1. Co$_{5}$Ge in Cmmm: r2SCAN+DMFT at 600 K with a fixed double counting, paramagnetic paramagnet's gap by DMFT 0.0 eV, largest instantaneous local moment along one axis by DMFT 1.51 μB, paramagnet's largest lasting local moment along one axis by DMFT 0.48 μB
2. BeMnO$_{2}$ in Pna2$_{1}$, double counting: following, bands: pbesol, kelvin: 600: PBEsol+DMFT at 600 K with no U on the anions, paramagnetic paramagnet's gap by DMFT 2.4 eV, paramagnet's largest lasting local moment along one axis by DMFT 4.75 μB, largest instantaneous local moment along one axis by DMFT 4.77 μB
3. TiCrAs in P$\bar{6}$2m, double counting: fixed, bands: r2scan, kelvin: 600: r2SCAN+DMFT at 600 K with a fixed double counting, paramagnetic paramagnet's gap by DMFT 0.0 eV, lasting local moment by DMFT 1.09 μB, instantaneous local moment by DMFT 2.3 μB
4. Cr$_{8}$GaGe$_{3}$C$_{4}$ in P6$_{3}$/mmc: PBEsol+DMFT at 600 K with a fixed double counting, paramagnetic paramagnet's gap by DMFT 0.0 eV, mass enhancement by DMFT 1.70, electronic heat capacity coefficient γ by DMFT, per formula unit 63.4 mJ/(mol K²), largest instantaneous local moment along one axis by DMFT 2.09 μB, paramagnet's largest lasting local moment along one axis by DMFT 0.70 μB
5. Sc$_{10}$Ti$_{13}$N$_{27}$ in C2/m, double counting: fixed, bands: r2scan, kelvin: 600: r2SCAN+DMFT at 600 K with a fixed double counting, paramagnetic paramagnet's gap by DMFT 0.0 eV, mass enhancement by DMFT 1.09, electronic heat capacity coefficient γ by DMFT, per formula unit 12.0 mJ/(mol K²), paramagnet's largest lasting local moment along one axis by DMFT 0.09 μB, largest instantaneous local moment along one axis by DMFT 1.34 μB
6. MgPd8Sn2 in Immm: PBEsol+DMFT at 600 K with a fixed double counting, paramagnetic paramagnet's gap by DMFT 0.0 eV, mass enhancement by DMFT 1.02, electronic heat capacity coefficient γ by DMFT, per formula unit 7.5 mJ/(mol K²), largest instantaneous local moment along one axis by DMFT 0.63 μB, paramagnet's largest lasting local moment along one axis by DMFT 0.01 μB
7. V$_{5}$Ge in P4$_{2}$/mmc, double counting: fixed, bands: pbesol, kelvin: 600: PBEsol+DMFT at 600 K with a fixed double counting, paramagnetic paramagnet's gap by DMFT 0.0 eV, mass enhancement by DMFT 1.29, electronic heat capacity coefficient γ by DMFT, per formula unit 23.5 mJ/(mol K²), lasting local moment by DMFT 0.25 μB, instantaneous local moment by DMFT 1.888 μB
8. Ni$_{5}$B$_{2}$ in C2/c: r2SCAN+DMFT at 600 K with a fixed double counting, paramagnetic paramagnet's gap by DMFT 0.0 eV, mass enhancement by DMFT 1.27, electronic heat capacity coefficient γ by DMFT, per formula unit 9.0 mJ/(mol K²), largest instantaneous local moment along one axis by DMFT 1.02 μB, paramagnet's largest lasting local moment along one axis by DMFT 0.06 μB
9. CrTa$_{18}$Nb$_{4}$WS$_{16}$ in Pm, double counting: fixed, bands: pbesol, kelvin: 600: PBEsol+DMFT at 600 K with a fixed double counting, paramagnetic paramagnet's gap by DMFT 0.0 eV, mass enhancement by DMFT 1.38, electronic heat capacity coefficient γ by DMFT, per formula unit 66.0 mJ/(mol K²), lasting local moment by DMFT 1.33 μB, instantaneous local moment by DMFT 2.37 μB
10. Y$_{2}$FeRu in I4/mmm, double counting: fixed, bands: r2scan, kelvin: 600: r2SCAN+DMFT at 600 K with a fixed double counting, paramagnetic paramagnet's gap by DMFT 0.0 eV, paramagnet's largest lasting local moment along one axis by DMFT 1.40 μB, largest instantaneous local moment along one axis by DMFT 2.04 μB
11. Sr$_{3}$Ni$_{4}$Zn$_{4}$ in I$\bar{4}$3m: PBEsol+DMFT at 600 K with a fixed double counting, paramagnetic paramagnet's gap by DMFT 0.0 eV, mass enhancement by DMFT 1.20, electronic heat capacity coefficient γ by DMFT, per formula unit 26.5 mJ/(mol K²), largest instantaneous local moment along one axis by DMFT 0.91 μB, paramagnet's largest lasting local moment along one axis by DMFT 0.10 μB
12. Fe6CoPt2 in I4/mmm, double counting: fixed, bands: r2scan, kelvin: 600: r2SCAN+DMFT at 600 K with a fixed double counting, paramagnetic paramagnet's gap by DMFT 0.0 eV, paramagnet's largest lasting local moment along one axis by DMFT 2.31 μB, largest instantaneous local moment along one axis by DMFT 2.64 μB